First-principles data

Mg1 O2 Sn1 [Imma, no. 74], in the unit cell of CdSnO2; HSE06+D3; computed band gap: 2.57 eV
stannite Cu2CdSiTe4 [I-42m]; optB88-vdW; computed band gap: 0.35 eV
Al2In2SnO8 [C2/m]; r2SCAN0; computed band gap: 5.28 eV
CoSiN2 [Pna21]; DFT-HSE06; computed band gap: 3.64 eV
Zr7O8N4 [P-1]; GW (G₀W₀@r2SCAN); computed band gap: 4.09 eV
Cd1 Pb3 S3 Se1 [R3m, no. 160], in the unit cell of MgPb3S3Se; sX-LDA; computed band gap: 0.60 eV
MgSiO3 ilmenite, +3% axial strain in the [0001] direction; N12-SX; computed band gap: 8.42 eV; vs measured: unstrained MgSiO3 (enstatite, Pbca): band gap 8.8 eV (300 K, normal-incidence specular reflectance)
Ba3NpO6 [C2/m]; DFT-HSE06; computed band gap: 4.10 eV